* tetragonal Li2Mg3Au2Cd (P-4m2): r2SCAN visible light transmittance of a 10 nm film 62 %, width of the photon-energy range with hyperbolic dispersion 0.00 eV, average interband dielectric loss factor ε″ over the 800–2500 nm band 24
* CsNa3Hg (P21/m): r2SCAN visible light transmittance of a 10 nm film 63 %, width of the photon-energy range with hyperbolic dispersion 0.00 eV, average interband dielectric loss factor ε″ over the 800–2500 nm band 25
* monoclinic Sr2Y3Te6 (C2/m): r2SCAN+rVV10 visible light transmittance of a 10 nm film 79 %, width of the photon-energy range with hyperbolic dispersion 0.04 eV, average interband dielectric loss factor ε″ over the 800–2500 nm band 0.04
* rhombohedral Y8CSe4S3 (R-3m): r2SCAN visible light transmittance of a 10 nm film 67 %, width of the photon-energy range with hyperbolic dispersion 0.00 eV, average interband dielectric loss factor ε″ over the 800–2500 nm band 23
* monoclinic Cs2AuZnO (P2_1/m): r2SCAN+rVV10 visible light transmittance of a 10 nm film 73 %, width of the photon-energy range with hyperbolic dispersion 1.70 eV, average interband dielectric loss factor ε″ over the 800–2500 nm band 0.64
* tetragonal Cu3CoS4 (I-42m): r2SCAN visible light transmittance of a 10 nm film 53 %, width of the photon-energy range with hyperbolic dispersion 0.00 eV, average interband dielectric loss factor ε″ over the 800–2500 nm band 11
* tetragonal Y5NS4 (I4/mmm): r2SCAN visible light transmittance of a 10 nm film 73 %, width of the photon-energy range with hyperbolic dispersion 0.00 eV, average interband dielectric loss factor ε″ over the 800–2500 nm band 11
* hexagonal BaAuGe (P-6m2): r2SCAN visible light transmittance of a 10 nm film 40 %, width of the photon-energy range with hyperbolic dispersion 0.24 eV, average interband dielectric loss factor ε″ over the 800–2500 nm band 14